{"formula": "skippenite (Bi2TeSe2)", "sg": "R-3m", "case": "(0001) slab, outermost layer Se, subsurface Bi, from the bulk band edges", "xc": "HSE06", "surface ionization potential (IP) [eV]": 5.95}
{"formula": "zircon-type ScAsO4", "sg": "I41/amd", "xc": "r2SCAN0", "atomic volume [Å³/atom]": 11.3}
{"formula": "La6Co2Ru", "sg": "C2/m", "xc": "r2SCAN", "Re(ε) at 633 nm": 2.1, "Im(ε) at 633 nm": 25}
{"formula": "monoclinic C7H6Cl2N4", "sg": "P2_1/c", "case": "v_N defect, site multiplicity 4, Wyckoff letter e, coordinates 0.23 0.74 0.64", "xc": "HSE06", "(0/1+) thermodynamic transition level above the valence band edge [eV]": 0.32, "(0/1+) thermodynamic transition level below the conduction band edge [eV]": 3.33, "(1-/0) thermodynamic transition level above the valence band edge [eV]": 3.29, "(1-/0) thermodynamic transition level below the conduction band edge [eV]": 0.36}
{"formula": "monoclinic Cs3Bi2ScS6", "sg": "C2/m", "xc": "r2SCAN+rVV10", "bismuth electric field gradient (Vzz) [×10²¹ V/m²]": -0.91, "Bi quadrupolar asymmetry parameter ηQ": 0.31, "Bi quadrupolar coupling magnitude [MHz]": 9.31, "highest NQR transition frequency for Bi [MHz]": 1.54, "scandium electric field gradient (Vzz) [×10²¹ V/m²]": 0.90, "Sc quadrupolar asymmetry parameter ηQ": 0.28}
{"formula": "orthorhombic Sr6Ag2Ga", "sg": "Fmmm", "xc": "r2SCAN", "ΔEf [eV per atom]": -0.22}
{"formula": "monoclinic FrKBrCl", "sg": "P2/m", "xc": "r2SCAN", "average bond length from Cl to its 6 closest atoms [angstrom]": 3.450, "average bond length from Br to its 6 closest atoms [angstrom]": 3.452}
{"formula": "PbMnPaO6", "sg": "C2", "xc": "HSE06", "computed min. direct gap [eV]": 2.86, "computed SOC-corrected band gap [eV]": 2.77}
{"formula": "orthorhombic Ti3InN", "sg": "Cmcm", "xc": "r2SCAN", "atomic volume [Å³/atom]": 15.0}
{"formula": "trigonal Mg4SnGe11Se24", "sg": "P312", "xc": "HSE06", "computed bandgap energy [eV]": 0.71}
{"formula": "BaRh(BO3)2", "sg": "R-3", "xc": "r2SCAN", "magnetic moment [μB/atom]": 0.00}
{"formula": "monoclinic ZrO2", "sg": "P2_1/c", "case": "Ge_Zr-Mg_Zr associate", "xc": "HSE06", "metastable (2-/1-) thermodynamic transition level above the valence band edge [eV]": 1.31, "metastable (2-/1-) thermodynamic transition level below the conduction band edge [eV]": 3.90, "metastable (3-/2-) thermodynamic transition level above the valence band edge [eV]": 4.12, "metastable (3-/2-) thermodynamic transition level below the conduction band edge [eV]": 1.09, "metastable (4-/3-) thermodynamic transition level above the valence band edge [eV]": 3.90, "metastable (4-/3-) thermodynamic transition level below the conduction band edge [eV]": 1.31}
{"formula": "tetragonal LaCeS2F2", "sg": "P4mm", "xc": "HSE06", "computed min. direct gap [eV]": 2.17}
{"formula": "tetragonal MgHgSi2P4", "sg": "I-4", "xc": "r2SCAN", "magnesium electric field gradient (Vzz) [×10²¹ V/m²]": 1.32, "Mg quadrupolar asymmetry parameter ηQ": 0.00, "Mg quadrupolar coupling magnitude [MHz]": 6.34, "highest NQR transition frequency for Mg [MHz]": 1.90, "phosphorus electric field gradient (Vzz) [×10²¹ V/m²]": -6.37, "P quadrupolar asymmetry parameter ηQ": 0.52}
{"formula": "rhombohedral Ba2CaWO6", "sg": "R-3", "xc": "r2SCAN", "volumetric mass density [g/cm^3]": 6.66}
{"formula": "Ti2AlC(0001) on top of GeSe(100)", "xc": "r2SCAN+rVV10", "shortest interatomic distance across the interface [angstrom]": 2.46, "interfacial dipole energy [eV]": 1.13}
{"formula": "CrVMoO7", "sg": "P-1", "case": "neutral O vacancy, site 2i at 0.21 0.05 0.6, O-rich", "xc": "r2SCAN+U", "net magnetic moment change Δμ [μB]": 2}
{"formula": "Y6CuSe5", "sg": "C2/m", "xc": "r2SCAN", "Y 4d partial density of states at the Fermi level per eV per Y atom": 0.47, "Cu 3d partial density of states at the Fermi level per eV per Cu atom": 0.080, "Se 4p partial density of states at the Fermi level per eV per Se atom": 0.060}
{"formula": "cubic CrAg3S4", "sg": "P-43m", "case": "at the lattice parameters of CrAg3Se4", "xc": "PET-OMat-S (machine-learned potential)", "lowest optical phonon frequency at Γ (imaginary shown as negative) [cm^-1]": 41.78}
{"formula": "monoclinic Mg3Pd6Ag2Au", "sg": "C2/m", "case": "(001) biaxial strain, ε = +0.8%", "xc": "SevenNet-l3i5 (machine-learned potential)", "lowest optical phonon frequency at Γ (imaginary shown as negative) [cm^-1]": 57.86}
{"formula": "La4NiS7", "sg": "C2/m", "xc": "r2SCAN", "on-site magnetic moment m_Ni [μB]": 0.46}
{"formula": "orthorhombic Mg3MoN4", "sg": "Pmn2_1", "xc": "r2SCAN", "shear modulus [GPa]": 59.5, "E [GPa]": 154, "Poisson coefficient": 0.30, "volumetric mass density [g/cm^3]": 3.65, "incompressibility K [GPa]": 126, "universal elastic anisotropy (AU)": 0.22}
{"formula": "trigonal TiTa3Cr8", "sg": "P3m1", "xc": "r2SCAN", "worst-axis resistivity scaling figure of merit ρ0 × λ [×10⁻¹⁶ Ω m²]": 17.3}
{"formula": "C26H39Cl2N2O4Sc", "sg": "C2", "xc": "r2SCAN+rVV10", "effective electron mass at 19° to the [10−1] direction [mₑ]": 46}